First-principles data

We ran r2SCAN+D3(BJ) on Hf2ZrTe5Se (space group Cm, no. 8) and found that its unit cell volume (Z = 2) is 541.3 Å³.

When LiNO2 (space group Imm2, no. 44) is calculated with PBE+D3(BJ), the unit cell volume (8 atoms) is 82.35 Å³ and the volume per atom is 10.29 Å³.